Simulation summary

| compound | symmetry | method | density of states within about 0.2 eV of the Fermi energy [states/eV per atom] |
|---|---|---|---|
| Ag4AlSnSb2 | P-4m2 | hybrid DFT (HSE06) | 0.238 |
| AgCu2AsTe4 | I-42m, #121 | SG4 | 0.280 |